First-principles data

DFT-r2SCAN predicts that TiCuZn (P$\bar{6}$m2) has a Bader partial charge averaged over Ti sites of 1.12 e, a Bader partial charge averaged over Cu sites of -0.66 e and a Bader partial charge averaged over Zn sites of -0.46 e.
r2SCAN+U gives KPbCeBr$_6$ (P$\bar{3}$1c) an atomic volume of 39.8 Å3/atom.
DFT-HSE06 predicts that HoN (Fm-3m) has an intrinsic carrier concentration n$_i$ at T = 600 K of 9.6e+15 cm⁻³ and an intrinsic carrier concentration n$_i$ at T = 900 K of 3.3e+17 cm⁻³.
DFT-HSE06 predicts that In$_5$AlP$_5$Sb (Pmm2) (+2% uniaxial strain along [100]) has a computed min. direct gap of 0.871 eV.
vdW-DF3-opt1 predicts that ordered CdSe$_{0.8}$Te$_{0.2}$ (R3m) (+1% biaxial strain in the (11-20) plane) has a strain energy of 1.194 meV atom⁻¹ and an average in-plane stress (tensile positive) of 0.677 GPa.
DFT-PBEsol predicts that In4GaPAs4 (R3m) (remark: without LO-TO splitting) has a highest optical phonon frequency at Γ of 338 cm⁻¹.
DFT-PBEsol gives MgHg$_3$S$_3$Se (R3m) a frequency of the lowest Γ-point optical mode (negative values denote imaginary frequencies) of 20.37 cm⁻¹, an average κ$_L$ at 300 K of 1.336 W m⁻¹ K⁻¹, a 300 K lattice thermal conductivity (LTC) transverse to the c axis of 1.747 W m⁻¹ K⁻¹ and a Tr(κ$_L$)/3 at 300 K with zero isotopic mass variance of 1.354 W m⁻¹ K⁻¹.
r2SCAN+rVV10 shifted to the HSE06 gap predicts that Sr$_2$SnSe$_2$S$_2$ (P2$_1$/m) has a zero-frequency electronic refractive index of 2.34, an electronic contribution to the dielectric constant of 5.46, a refractive index at 589 nm of 2.49, a zero-frequency electronic birefringence Δn(0) of 0.141, a birefringence at 589 nm of 0.148 and a threshold energy for direct absorption of 1 per micrometer of 2.44 eV.
a learned potential gives a-SiYScON (17.2 at.% Si, 12.1 at.% Y, 9.8 at.% Sc, 48.1 at.% O and 12.8 at.% N) a density (d) of 3.812 g/cm3, an atomic density of 77.847 atoms/nm³ and an average cation CN of 5.259.
r2SCAN+rVV10 gives the neutral V$_{\mathrm{As}}$ defect in chalcopyrite CdSnAs$_2$ (As-rich) an energy of formation of 1.84 eV.
In the lab, Fe2CrGa (L2_1, Fm-3m) shows a saturation moment per atom of 0.65 μB. DFT-r2SCAN gives inverse Heusler Fe$_2$CrGa a net spin moment of 0.48 μB per atom.
DFT-r2SCAN predicts that Rh$_4$PtZn$_5$ (P4/mmm) has a Rh–Zn nearest-neighbor distance of 2.57 Å and a Pt–Zn nearest-neighbor distance of 2.64 Å.